Crystal & Symmetry & Theory & Result & observed \\
\hline
K2ZnV2O7 & P-421m & r²SCAN+rVV10 & calculated density 3.06 g/cm³; formation energy ΔEcp relative to the most competing phases -13 meV/atom; cohesive energy per atom 5.22 eV/atom & - \\
Zr3NbC4 & Cmmm & r²SCAN & calculated density 6.86 g/cm³; formation energy ΔEcp relative to the most competing phases 1 meV/atom; cohesive energy per atom 7.67 eV/atom; electronic density of states at the Fermi level N(EF) 0.21 per eV per atom & - \\
MgLuZn & P-62m & GGA-PBEsol & calculated density 7.049 g/cm³; ⟨dNN⟩ 2.828 Å; lattice parameter a 7.257 Å; cell length c 4.101 Å; mean bond length between the Lu site and its 15 nearest neighbours 3.323 Å & - \\
Na2PdPtCuAg & P21/m & r²SCAN & calculated density 8.15 g/cm³; formation energy ΔEcp relative to the most competing phases 36 meV/atom; cohesive energy per atom 3.29 eV/atom; electronic density of states at the Fermi level N(EF) 0.30 per eV per atom & - \\
defect chalcopyrite ZnGa2S4 & I-4 & r²SCAN & calculated density 3.77 g/cm³; formation energy ΔEcp relative to the most competing phases -30 meV/atom; cohesive energy per atom 3.60 eV/atom & density = 3.8 g/cm³ (thiogallate) \\
CoNi6Al & P4/mmm & r²SCAN & calculated density 8.42 g/cm³; formation energy ΔEcp relative to the most competing phases 14 meV/atom; cohesive energy per atom 4.73 eV/atom; electronic density of states at the Fermi level N(EF) 0.68 per eV per atom & - \\
Li2Cu3 & P-1 & GGA-PBEsol & calculated density 5.23 g/cm³; formation energy ΔEcp relative to the most competing phases 11 meV/atom; electronic density of states at the Fermi level N(EF) 0.32 per eV per atom & - \\
HoMgPt & P-62m & r²SCAN & calculated density 10.22 g/cm³; formation energy ΔEcp relative to the most competing phases 10 meV/atom; electronic density of states at the Fermi level N(EF) 0.73 per eV per atom & - \\